crystal  space group  system  theory  remark  result
BaGa(BO$_3$)F$_2$  P6$_3$/m  fluorine vacancy (VF)  DD-RSH-CAM  -  transition level above valence band (+1/-1) 6.94 eV; transition level below conduction band (+1/-1) 2.75 eV
2H-WSe$_2$  -  substitutional arsenic on the selenium site (AsSe)  r²SCAN+rVV10 with HSE06 band edges  -  transition level above valence band (0/-1) 0.09 eV; transition level below conduction band (0/-1) 1.41 eV
Tl3SbS3  R3m  N on S's site  DFT-HSE06  -  transition level above valence band (+2/+1) 0.57 eV; transition level below conduction band (+2/+1) 1.36 eV; transition level above valence band (+1/-1) 0.89 eV; transition level below conduction band (+1/-1) 1.04 eV
mullite-type Bi$_2$Al$_4$O$_9$  -  bismuth self-interstitial (Bi$_\text{i}$)  r²SCAN with HSE06 band edges  further charges may be stable  transition level above valence band (+3/+2) 2.35 eV; transition level below conduction band (+3/+2) 1.74 eV; transition level above valence band (+2/+1) 2.78 eV; transition level below conduction band (+2/+1) 1.32 eV
β-Ga$_2$O$_3$  C2/m  substitutional carbon on the oxygen site (CO)  DFT-r2SCAN  C_O(+5) may not be converged  transition level above valence band (+5/+4) -0.32 eV
Cu$_2$Al$_2$TeSe$_3$  C2  substitutional fluorine on the tellurium site (FTe)  DFT-HSE06  -  transition level above valence band (+1/-1) 1.52 eV; transition level below conduction band (+1/-1) 0.57 eV
pucherite (BiVO$_4$)  -  substitutional chlorine on the oxygen site (Cl$_\text{O}$), 8d: 0.15, 0.31, 0.04  DFT-HSE06  -  transition level above valence band (+1/0) 2.17 eV; transition level below conduction band (+1/0) 1.56 eV
α-cristobalite GeO2  P41212  F on O's site  r²SCAN with HSE06 band edges  -  transition level above valence band (+1/-1) 3.86 eV; transition level below conduction band (+1/-1) 1.59 eV
orthorhombic Ba$_2$SiO$_4$  -  oxygen vacancy (VO), 4c site (0.49, 0.25, 0.58)  r²SCAN with HSE06 band edges  further charges may be stable; From another starting structure this defect rearranged the whole cell, so a lower form exists, its energies are upper limits, and its levels may be wrong  transition level above valence band (+1/0) 3.26 eV; transition level below conduction band (+1/0) 3.17 eV; transition level above valence band (0/-1) 5.96 eV; transition level below conduction band (0/-1) 0.46 eV; transition level above valence band (-1/-2) 6.03 eV; transition level below conduction band (-1/-2) 0.39 eV
HgCd$_2$Se$_2$S  Cmc2$_1$  substitutional fluorine on the selenium site (FSe)  r²SCAN+rVV10 with HSE06 band edges  further charges may be stable  transition level above valence band (+1/-1) 1.18 eV; transition level below conduction band (+1/-1) 0.02 eV
InAl2As3  Cc  As vacancy, site 4a at 0.14 0.09 0.39  DD-RSH-CAM  further charges may be stable  transition level above valence band (+3/+1) 0.13 eV; transition level below conduction band (+3/+1) 2.04 eV; transition level above valence band (+1/-1) 1.15 eV; transition level below conduction band (+1/-1) 1.02 eV; transition level above valence band (-1/-3) 2.08 eV; transition level below conduction band (-1/-3) 0.09 eV
4H-SiC  -  substitutional beryllium on the silicon site neighboring interstitial oxygen (Be$_\text{Si}$–O$_\text{i}$)  DFT-HSE06  Be_Si–O_i can rearrange into a lower defect; at or just beyond a band edge in HSE06  transition level above valence band (+1/0) -0.08 eV; transition level below conduction band (+1/0) 3.22 eV
Li$_4$GeO$_4$  Cmcm  interstitial hydrogen (H$_\text{i}$)  DFT-HSE06  -  transition level above valence band (+1/-1) 4.54 eV; transition level below conduction band (+1/-1) 1.65 eV
InGaZnO$_4$  P2/m  substitutional aluminum on the gallium site neighboring the indium vacancy (AlGa–VIn), ordered arrangement of the alloy atoms  DFT-r2SCAN  the host may rearrange around Al_Ga–v_In(0); Al_Ga–v_In(-2) can rearrange into a lower defect; Al_Ga–v_In can rearrange into a lower defect  transition level above valence band (0/-2) 0.28 eV
ordered Ga$_{0.5}$Al$_{0.5}$N  Pmc2$_1$  substitutional silicon on the gallium site (SiGa)  DFT-HSE06  -  transition level above valence band (+1/0) 4.33 eV; transition level below conduction band (+1/0) 0.04 eV
ordered BaSe$_{0.8}$S$_{0.2}$  Immm  sulfur vacancy (VS)  DFT-HSE06  further charges may be stable  transition level above valence band (+2/+1) 1.73 eV; transition level below conduction band (+2/+1) 1.11 eV; transition level above valence band (+1/0) 2.77 eV; transition level below conduction band (+1/0) 0.06 eV
YPSe$_3$S  P-1  substitutional fluorine on the sulfur site (FS)  DFT-HSE06  -  transition level above valence band (+1/0) 0.77 eV; transition level below conduction band (+1/0) 1.38 eV; transition level above valence band (0/-1) 1.10 eV; transition level below conduction band (0/-1) 1.05 eV
Mg2CdTe3  Cc  F on Te's site, site 4a at 0.37 0.09 0.12  r²SCAN+rVV10 with HSE06 band edges  -  transition level above valence band (+1/-1) 1.61 eV; transition level below conduction band (+1/-1) 1.09 eV
SrS$_3$  Aea2  substitutional nitrogen on the sulfur site (NS), crystallographic site 8b, atomic coordinates (0.14, 0.17, 0.64)  r²SCAN+rVV10 with HSE06 band edges  further charges may be stable  transition level above valence band (0/-1) 1.04 eV; transition level below conduction band (0/-1) 0.99 eV
Y$_3$BiO$_7$  P-1  oxygen self-interstitial (O$_\text{i}$)  r²SCAN with HSE06 band edges  -  transition level above valence band (+2/0) 0.72 eV; transition level below conduction band (+2/0) 2.33 eV; transition level above valence band (0/-2) 1.82 eV; transition level below conduction band (0/-2) 1.23 eV
CdZn$_2$S$_3$  Cc  substitutional chromium on the zinc site (CrZn), at (0.0, 0.25, 0.5), Wyckoff 4a  DFT-HSE06  -  transition level above valence band (+1/0) 0.81 eV; transition level below conduction band (+1/0) 2.01 eV; transition level above valence band (0/-1) 2.72 eV; transition level below conduction band (0/-1) 0.09 eV
Hf$_2$N$_2$Se  P6$_3$/mmc  substitutional niobium on the hafnium site (NbHf)  DFT-HSE06  -  transition level above valence band (+1/0) 1.46 eV; transition level below conduction band (+1/0) 0.01 eV
AcCl$_3$  P6$_3$/m  substitutional strontium on the actinium site (SrAc)  DD-RSH-CAM  further charges may be stable  transition level above valence band (+1/-1) 1.62 eV; transition level below conduction band (+1/-1) 6.33 eV
Mg$_2$In$_2$Se$_5$  P-3m1  substitutional vanadium on the magnesium site  DFT-HSE06  -  transition level above valence band (+1/0) 0.96 eV; transition level below conduction band (+1/0) 0.48 eV
AgGa$_3$As$_2$Se$_2$  P-4m2  interstitial hydrogen (H$_\text{i}$)  r²SCAN with HSE06 band edges  further charges may be stable  transition level above valence band (+1/-1) 0.92 eV; transition level below conduction band (+1/-1) 0.02 eV
LiNbO3-type LiTaO$_3$  -  lithium antisite on the tantalum site (LiTa)  r²SCAN with HSE06 band edges  -  transition level above valence band (0/-4) 1.94 eV; transition level below conduction band (0/-4) 3.45 eV
CsSi(P2O7)F  P21  Cl on O's site, site 2a at 0.3 0.39 0.41  DFT-HSE06  further charges may be stable  transition level above valence band (+1/-1) 4.06 eV; transition level below conduction band (+1/-1) 3.21 eV
InTa(PO$_4$)$_2$(SO$_4$)  Cc  indium self-interstitial (In$_\text{i}$)  DFT-HSE06  -  transition level above valence band (+3/+1) 1.64 eV; transition level below conduction band (+3/+1) 3.41 eV
BaTb$_2$S$_4$  Pnma  substitutional magnesium on the terbium site (MgTb), 4c site (0.07, 0.25, 0.39)  DFT-HSE06  4f levels left out  transition level above valence band (+1/-1) 0.58 eV; transition level below conduction band (+1/-1) 2.00 eV
bixbyite In$_2$O$_3$  Ia-3  substitutional carbon on the oxygen site neighboring substitutional fluorine on the oxygen site (CO–FO)  DFT-HSE06  the host may rearrange around C_O–F_O(+5); C_O–F_O(+5) may not be converged  transition level above valence band (+5/+3) 1.80 eV; transition level below conduction band (+5/+3) 0.80 eV
Li$_5$La$_5$Si$_4$N$_{12}$  P-4b2  substitutional aluminum on the silicon site (AlSi)  r²SCAN with HSE06 band edges  further charges may be stable  transition level above valence band (0/-1) 0.74 eV; transition level below conduction band (0/-1) 2.80 eV
CuInGeSe$_4$  I-4  substitutional magnesium on the copper site (MgCu)  r²SCAN+rVV10 with HSE06 band edges  -  transition level above valence band (+1/-1) 1.44 eV; transition level below conduction band (+1/-1) 0.30 eV